Calculated properties

Crystal & Space group & Theory & Remark & Hole effective mass (harmonic mean over directions) [mₑ] \\
\hline
triclinic SiGe3S6Se2 & P1 & r2SCAN & - & 1.735 \\
tetragonal strontium nickel tungstate & - & PBEsol & doubtful & 0.745 \\
rhombohedral CdHg3Zn3S7 & R3m & WC & - & 0.195 \\
RbKO & R-3m & HSE06 & doubtful & 3.704 \\